Computed values

r2SCAN run on NiCu3 (Pm-3m), dilute Mg solute (remark: it replaces Cu; with a chemical potential of 0.0 eV for the replaced atom) finished: E_sol relative to the pure solute element = -0.30 eV
r2SCAN run on YAg2Si2 (I4/mmm), dilute B solute on Si's site (remark: with a chemical potential of -0.17 eV for the replaced atom) finished: E_sol relative to the pure solute element = 1.00 eV
r2SCAN run on Mn2CoAl (F-43m), dilute Cu solute (remark: it replaces Co; with a chemical potential of -0.51 eV for the replaced atom) finished: E_sol relative to the pure solute element = -0.06 eV
r2SCAN run on MnCu7 (Fm-3m), dilute S solute (remark: it replaces Mn; with a chemical potential of -0.18 eV for the replaced atom) finished: E_sol relative to the pure solute element = 0.03 eV